DFT results

- SrS2 (space group I4/mcm): r²SCAN density 3.49 g/cm³, cohesive energy 4.19 eV/atom
- ReWS4 (space group P-6m2): r2SCAN+rVV10 calculated band gap 0.00 eV
- Rb3Na5Ti4O12 (space group P2): r2SCAN+rVV10 density 3.64 g/cm³, cohesive energy 5.26 eV/atom
- LiHg3 (space group P6_3/mmc), (0001)-oriented surface, d_slab = 4.8 Å: r²SCAN (remark: doubtful) mean distance to the nearest neighbour 3.088 Å, shortest distance between two atoms 3.088 Å
- K3BiAs2 (space group C2): r²SCAN formation energy -0.52 eV per atom
- MgPtSe (space group F-43m): r²SCAN volume 19.2 Å³ per atom
- LiClO4 (space group R-3): r2SCAN+rVV10 calculated band gap 6.97 eV
- ordered Sc0.5Al0.5N (space group P4/mmm), +1.2% uniaxial deformation along [110]: B3LYP calculated band gap 2.29 eV